Computed values

monoclinic Al6AgCuNi4 (C2/m); r²SCAN; density: 6.224 g/cm³; mean distance to the nearest neighbour: 2.485 Å; lattice constant a: 8.306 Å; lattice constant b: 5.868 Å; lattice constant c: 6.553 Å; β of the conventional cell: 108.4 °
tetragonal MgRb2Cl2I2 (I4/mmm), (100)-oriented surface, 10.2 Å thick; HSE06; theoretical band gap: 4.27 eV
Pb4Sn2Se5Te (P3m1), at 2 GPa; PBEsol; lattice constant a: 4.263 Å; lattice constant c: 20.94 Å; density: 8.008 g/cm³; mean distance to the nearest neighbour: 2.993 Å; shortest distance from Pb to its first shell of neighbours: 3.009 Å; longest distance from Pb to its first shell of neighbours: 3.154 Å
Sc2TiZn6 (P6/mmm); r²SCAN (remark: metallic, and in good metals electrons carry most of the heat); bulk over shear modulus: 1.44; longitudinal sound speed: 5.46 km/s; transverse sound speed: 3.28 km/s; mean sound speed: 3.63 km/s; Debye temperature: 425 K; minimum lattice thermal conductivity: 1.0 W/(m K)
rhombohedral VNbMg2O6 (R3); r2SCAN+U; electrons per atom (filled shells, Nb 4d): 2.5; band centre from the valence band top (filled shells, Nb 4d): -5.70 eV; electrons per atom (filled shells, V 3d): 3.1; band centre from the valence band top (filled shells, V 3d): -2.32 eV; electrons per atom (filled shells, O 2p): 5.1; band centre from the valence band top (filled shells, O 2p): -4.12 eV
trigonal MoTiTe3F (P3m1); r2SCAN+rVV10; shear modulus: 26.9 GPa; Young's modulus: 66.4 GPa; Poisson ratio: 0.23; density: 6.72 g/cm³; hydrostatic bulk modulus: 34.8 GPa; universal anisotropy index: 2.1
monoclinic Au2SiO3 (P21/m); rev-vdW-DF2; volume: 14.5 Å³ per atom
tetragonal SnBa3Te4 (P4/mmm); HSE06; electronic permittivity: 8.74; refractive index: 2.96; birefringence: 0.473; reflectance below the gap: 0.244; electronic polarisability: 55.9 Å³ per formula unit
triclinic C8H24N6NiO4 (P-1); r2SCAN+rVV10; energy above hull: 228 meV/atom; cohesive energy: 4.05 eV/atom; density: 1.61 g/cm³
orthorhombic CuRhZr4 (Cmmm); r²SCAN (remark: metallic, and in good metals electrons carry most of the heat); bulk over shear modulus: 2.53; longitudinal sound speed: 5.09 km/s; transverse sound speed: 2.59 km/s; mean sound speed: 2.90 km/s; Debye temperature: 322 K; minimum lattice thermal conductivity: 0.79 W/(m K)
Ti2C (P42/mnm); r²SCAN; net magnetic moment: 0.00 μB per atom
triclinic PdAs2F12 (P-1); r2SCAN+rVV10; shear modulus: 10.0 GPa; Young's modulus: 25.9 GPa; Poisson ratio: 0.30; density: 4.21 g/cm³; hydrostatic bulk modulus: 19.0 GPa; universal anisotropy index: 3.2
Mg2Al3GaO8 (Cm); r²SCAN; mean electron effective mass: 0.40 electron masses
CuCoF6 (C2/m); r2SCAN+U+rVV10; formation energy: -1.85 eV per atom
cubic Rh3ZrB (Pm-3m); r2SCAN + SOC (remark: The undoped crystal's own electrons and holes change the coefficient by 10 μV/K or more up to 10²⁰ per cm³ at 300 K, up to 10²⁰ at 600 K and up to 10²¹ at 900 K, and the second set's often at heavier doping and lower temperature too. Those values, of which some even have their sign reversed, hang on the overlap, and on giving electrons and holes the same relaxation time. r2SCAN can close a real gap. HSE06 gives these bands no gap); undoped Seebeck coefficient (300 K): -11 μV/K; undoped Seebeck coefficient (600 K): -5 μV/K; undoped Seebeck coefficient (900 K): 6 μV/K
anti-Ruddlesden–Popper Ca4As2O (I4/mmm); HSE06 + SOC; undoped conductivity over relaxation time (900 K): 4.1e-05 ×10¹⁸ per Ω m s